Q: What does PBE, averaged at 300 K give for thallium antimony sulfide [P21/m, monoclinic]?
A: The mean hole effective mass mh* is 0.69 mₑ.

Task: estimate the a calculation of effective masses (r2SCAN on HSE06's structure, without spin-orbit coupling) result for BeCd2O3 [Cmc21, orthorhombic].
Answer: mean hole effective mass mh* 1.59 mₑ, m*_DOS,e 0.26 mₑ, smallest principal value of the conduction-band effective mass tensor 0.25 mₑ, effective electron mass mn* in the direction of largest mass 0.31 mₑ, splitting between the lowest and next conduction bands at the conduction band minimum 4.01 eV and hole density-of-states effective mass 3.78 mₑ

Task: estimate the r2SCAN+rVV10, averaged at 300 K result for InSiHS [P-3m1, trigonal].
Answer: mean hole effective mass mh* 0.50 mₑ

Q: What does r2SCAN, averaged at 300 K give for thallium oxychloride [Pmmn, orthorhombic]?
A: The mean hole effective mass mh* is 2.08 mₑ.

Q: What does a calculation of effective masses (r2SCAN on HSE06's structure, without spin-orbit coupling) give for boron nitride [P-6m2, hexagonal]?
A: The mean hole effective mass mh* is 0.97 mₑ, the m*_DOS,e is 0.69 mₑ, the smallest principal value of the conduction-band effective mass tensor is 0.40 mₑ, the effective electron mass mn* in the direction of largest mass is 0.91 mₑ, the splitting between the lowest and next conduction bands at the conduction band minimum is 5.00 eV and the hole density-of-states effective mass is 2.35 mₑ.

Q: What does a calculation of effective masses (r2SCAN on HSE06's structure, without spin-orbit coupling) give for SrGa2O4 [I-4]?
A: The mean hole effective mass mh* is 2.70 mₑ, the m*_DOS,e is 0.39 mₑ, the smallest principal value of the conduction-band effective mass tensor is 0.38 mₑ, the effective electron mass mn* in the direction of largest mass is 0.41 mₑ, the splitting between the lowest and next conduction bands at the conduction band minimum is 3.67 eV and the hole density-of-states effective mass is 3.23 mₑ.

Task: estimate the r2SCAN+rVV10, averaged at 300 K result for SnPbSr4 [P21/m, monoclinic].
Answer: mean hole effective mass mh* 0.37 mₑ

Task: estimate the a calculation of effective masses (r2SCAN on HSE06's structure, without spin-orbit coupling) result for CsLuZnSe3 [Cmcm].
Answer: mean hole effective mass mh* 0.70 mₑ, m*_DOS,e 1.11 mₑ, smallest principal value of the conduction-band effective mass tensor 0.24 mₑ, effective electron mass mn* in the direction of largest mass 2.76 mₑ, splitting between the lowest and next conduction bands at the conduction band minimum 0.54 eV and hole density-of-states effective mass 1.25 mₑ

Task: estimate the r2SCAN+rVV10, averaged at 300 K result for cinnabar (mercury sulfide) [P3221, trigonal].
Answer: mean hole effective mass mh* 1.69 mₑ

Task: estimate the a calculation of effective masses (r2SCAN on HSE06's structure, without spin-orbit coupling) result for AlZnSbSe [Pmm2, orthorhombic].
Answer: mean hole effective mass mh* 0.30 mₑ, m*_DOS,e 0.13 mₑ, smallest principal value of the conduction-band effective mass tensor 0.13 mₑ, effective electron mass mn* in the direction of largest mass 0.15 mₑ, splitting between the lowest and next conduction bands at the conduction band minimum 0.78 eV and hole density-of-states effective mass 0.81 mₑ

Q: What does r2SCAN+rVV10, averaged at 300 K give for In2Hg3Se6 [R3, rhombohedral]?
A: The mean hole effective mass mh* is 1.19 mₑ.

Task: estimate the a calculation of effective masses (r2SCAN on HSE06's structure, without spin-orbit coupling) result for SbBO4 [I-4, tetragonal].
Answer: mean hole effective mass mh* 5.09 mₑ, m*_DOS,e 0.61 mₑ, smallest principal value of the conduction-band effective mass tensor 0.56 mₑ, effective electron mass mn* in the direction of largest mass 0.66 mₑ, splitting between the lowest and next conduction bands at the conduction band minimum 4.34 eV and hole density-of-states effective mass 14.41 mₑ

Q: What does r2SCAN+rVV10, averaged at 300 K give for AgFeSe2 [P-4m2]?
A: The mean hole effective mass mh* is 0.99 mₑ.

Task: estimate the r2SCAN+D4, averaged at 300 K result for GaGe2Te [P-3m1, trigonal].
Answer: mean hole effective mass mh* 0.23 mₑ

Q: What does r2SCAN+rVV10, averaged at 300 K give for silver bismuth sulfide [R-3m, rhombohedral]?
A: The mean hole effective mass mh* is 0.32 mₑ.

Q: What does r2SCAN+rVV10, averaged at 300 K give for Cd3Te2I2 [P-4m2, tetragonal]?
A: The mean hole effective mass mh* is 0.80 mₑ.